Simulation summary

Compound & Symmetry & experimental value & Theory & Result \\
\hline
Ga$_{2}$Te$_{5}$ & #36 & Ga2Te5 (tetragonal, I4/m): density 5.85 g/cm³ (single crystal, directly measured density) & r2SCAN+rVV10 & shear modulus 12.5 GPa; Young's modulus 31.2 GPa; Poisson ratio 0.24; density 5.70 g/cm³; hydrostatic bulk modulus 18.6 GPa; universal anisotropy index 1.1 \\
Mg$_{4}$Zr$_{3}$ & #139 & - & r2SCAN & shear modulus 33.5 GPa; Young's modulus 84.8 GPa; Poisson ratio 0.26; density 3.90 g/cm³; hydrostatic bulk modulus 59.4 GPa; universal anisotropy index 2.5 \\
PbAl$_{2}$O$_{4}$ & #40 & PbAl2O4 (P21): density 5640 kg/m³ & r2SCAN & shear modulus 41.3 GPa; Young's modulus 105 GPa; Poisson ratio 0.27; density 5.42 g/cm³; hydrostatic bulk modulus 74.3 GPa; universal anisotropy index 0.30 \\
Zr$_{2}$Te$_{2}$Se & #164 & - & r2SCAN+rVV10 & shear modulus 22.2 GPa; Young's modulus 56.3 GPa; Poisson ratio 0.27; density 6.43 g/cm³; hydrostatic bulk modulus 38.1 GPa; universal anisotropy index 1.4 \\
PtAu$_{8}$ & #139 & - & r2SCAN & shear modulus 26.5 GPa; Young's modulus 75.5 GPa; Poisson ratio 0.42; density 19 g/cm³; hydrostatic bulk modulus 166 GPa; universal anisotropy index 0.85 \\
MgSiAsP & #24 & - & r2SCAN & shear modulus 34.9 GPa; Young's modulus 90.2 GPa; Poisson ratio 0.29; density 2.98 g/cm³; hydrostatic bulk modulus 71.1 GPa; universal anisotropy index 1.2 \\
LiNdCl$_{4}$ & #88 & - & r2SCAN+rVV10 & shear modulus 12 GPa; Young's modulus 33 GPa \\
Ag$_{2}$HgSnS$_{4}$ & #121 & - & r2SCAN & shear modulus 14 GPa; Young's modulus 39 GPa \\
TaRhAl$_{2}$ & #123 & - & r2SCAN & shear modulus 100 GPa; Young's modulus 254 GPa; Poisson ratio 0.27; density 9.45 g/cm³; hydrostatic bulk modulus 186 GPa; universal anisotropy index 0.70 \\
Ba2Rh2Sn2N & C2/m & - & r2SCAN & shear modulus 21.6 GPa; Young's modulus 56.8 GPa; Poisson ratio 0.32; density 6.77 g/cm³; hydrostatic bulk modulus 48.9 GPa; universal anisotropy index 0.62 \\
LiInGeAs & R-3m & - & r2SCAN+rVV10 & shear modulus 37 GPa; Young's modulus 89 GPa \\
Ti2WCu & P4/mmm & - & r2SCAN & shear modulus 54.9 GPa; Young's modulus 148 GPa; Poisson ratio 0.35; density 9.39 g/cm³; hydrostatic bulk modulus 159 GPa; universal anisotropy index 0.16 \\
K$_{2}$Mn$_{2}$O$_{3}$ & #14 & - & r2SCAN+U & shear modulus 24.7 GPa; Young's modulus 66.1 GPa; Poisson ratio 0.34; density 3.51 g/cm³; hydrostatic bulk modulus 66.3 GPa; universal anisotropy index 1.4 \\
Nb6VMo5 & Immm & - & r2SCAN & shear modulus 73.4 GPa; Young's modulus 197 GPa; Poisson ratio 0.34; density 9.06 g/cm³; hydrostatic bulk modulus 206 GPa; universal anisotropy index 0.75 \\
SbTe$_{2}$F$_{6}$ & #2 & - & r2SCAN+rVV10 & shear modulus 6 GPa; Young's modulus 16 GPa \\
Fe$_{3}$Ni$_{3}$Pt$_{2}$ & #47 & - & r2SCAN & shear modulus 93.7 GPa; Young's modulus 245 GPa; Poisson ratio 0.30; density 12.2 g/cm³; hydrostatic bulk modulus 208 GPa; universal anisotropy index 0.59 \\
HfIrCu$_{4}$ & #216 & - & r2SCAN & shear modulus 72.4 GPa; Young's modulus 194 GPa; Poisson ratio 0.34; density 13.2 g/cm³; hydrostatic bulk modulus 201 GPa; universal anisotropy index 0.08 \\
Ba$_{3}$SrB$_{24}$ & #123 & - & r2SCAN & shear modulus 134 GPa; Young's modulus 310 GPa; Poisson ratio 0.16; density 4.11 g/cm³; hydrostatic bulk modulus 151 GPa; universal anisotropy index 0.44 \\
Sc$_{5}$CrRu$_{6}$ & #71 & - & r2SCAN & shear modulus 70.5 GPa; Young's modulus 184 GPa; Poisson ratio 0.31; density 7.79 g/cm³; hydrostatic bulk modulus 159 GPa; universal anisotropy index 0.28 \\
BaYPt$_{2}$Ga$_{2}$ & #164 & - & r2SCAN & shear modulus 23.2 GPa; Young's modulus 63.3 GPa; Poisson ratio 0.37; density 9.00 g/cm³; hydrostatic bulk modulus 75.0 GPa; universal anisotropy index 0.41 \\
Ta$_{5}$Sn & #65 & - & r2SCAN & shear modulus 74 GPa; Young's modulus 198 GPa \\
Mg$_{3}$P$_{2}$ & #164 & - & r2SCAN & shear modulus 30 GPa; Young's modulus 79 GPa \\
TiRe$_{3}$ & #71 & - & r2SCAN & shear modulus 156 GPa; Young's modulus 402 GPa \\
SnAs & #12 & - & r2SCAN+rVV10 & shear modulus 22 GPa; Young's modulus 54 GPa \\